DFT results

Sr$_2$Mg$_5$Zn$_5$ (Pmmm) | r2SCAN | energy above the convex hull: 38 meV per atom | E$_{coh}$: 1.76 eV per atom | DOS(E$_F$): 0.44 per eV per atom | bare linear specific-heat coefficient γ$_b$: 12.4 mJ/(mol K²) | density: 3.89 g/cm3